Simulation summary

* Sr2PdAu3Sn4 in P-4m2, tetragonal: DFT-r2SCAN λ_dip (reflectance) 460 nm, minimum reflectance of the dip 44 %
* SrIrGa6 in P4/mmm, tetragonal: DFT-r2SCAN λ_dip (reflectance) 480 nm, minimum reflectance of the dip 48 %
* NiGaSn in F-43m, cubic: DFT-r2SCAN λ_dip (reflectance) 670 nm, minimum reflectance of the dip 40 %
* K4MgCdSn2 in P-6m2, hexagonal: DFT-r2SCAN λ_dip (reflectance) 420 nm, minimum reflectance of the dip 46 %
* LaPtCu in P-6m2, hexagonal: DFT-r2SCAN λ_dip (reflectance) 670 nm, minimum reflectance of the dip 45 %
* Au2Ge2Bi in I4/mmm, tetragonal: DFT-r2SCAN λ_dip (reflectance) 670 nm, minimum reflectance of the dip 71 %
* CuMn2O6 in P-31m, trigonal: r²SCAN+U λ_dip (reflectance) 460 nm, minimum reflectance of the dip 28 %
* La6BiSe5 in C2/m: r²SCAN+rVV10 λ_dip (reflectance) 650 nm, minimum reflectance of the dip 13 %
* Mn3Fe in I4/mmm, tetragonal: DFT-r2SCAN λ_dip (reflectance) 490 nm, minimum reflectance of the dip 53 %
* CaY5As6 in C2/m, monoclinic: r²SCAN+rVV10 λ_dip (reflectance) 440 nm, minimum reflectance of the dip 28 %
* Pd3GeSe in Pmc21: DFT-r2SCAN λ_dip (reflectance) 520 nm, minimum reflectance of the dip 49 %
* Sc4Pd2CuGa in R-3m, rhombohedral: DFT-r2SCAN λ_dip (reflectance) 430 nm, minimum reflectance of the dip 30 %
* Y2Rh2In3 in C2/m: DFT-r2SCAN λ_dip (reflectance) 580 nm, minimum reflectance of the dip 45 %
* BaMg2Zn6 in Immm: DFT-r2SCAN λ_dip (reflectance) 650 nm, minimum reflectance of the dip 64 %
* La2AgBi in P4/mmm: r²SCAN+rVV10 λ_dip (reflectance) 500 nm, minimum reflectance of the dip 40 %
* SrZnAl in P-6m2, hexagonal: DFT-r2SCAN λ_dip (reflectance) 480 nm, minimum reflectance of the dip 26 %
* Hf4ZrRh5 in P4/mmm: DFT-r2SCAN λ_dip (reflectance) 480 nm, minimum reflectance of the dip 31 %
* SrPdCuSbAs in P4/nmm, tetragonal: DFT-r2SCAN λ_dip (reflectance) 510 nm, minimum reflectance of the dip 20 %
* Sr3Pd2Zn3 in Cmcm, orthorhombic: DFT-r2SCAN λ_dip (reflectance) 630 nm, minimum reflectance of the dip 60 %
* Ti3CO3 in P21/m: DFT-r2SCAN λ_dip (reflectance) 460 nm, minimum reflectance of the dip 19 %
* Ni3Pd2In8 in Cmmm, orthorhombic: DFT-r2SCAN λ_dip (reflectance) 610 nm, minimum reflectance of the dip 48 %
* FeAl2 in Fd-3m, cubic: DFT-r2SCAN λ_dip (reflectance) 470 nm, minimum reflectance of the dip 44 %
* Zn7Ga4Al in P-3m1, trigonal: DFT-r2SCAN λ_dip (reflectance) 520 nm, minimum reflectance of the dip 82 %
* SrMgGe3 in Cmcm, orthorhombic: DFT-r2SCAN λ_dip (reflectance) 660 nm, minimum reflectance of the dip 36 %